Calculated properties

Formula; Symmetry; Theory; Mass density [g/cc]; Energy above the convex hull of competing phases [meV per atom]; E_coh [eV atom⁻¹]; lab value
Na2TiO3; C2/c, #15; DFT (r2SCAN); 2.96; 68; 5.15; Na2TiO3 (phase not stated): density 3.19 g/cm³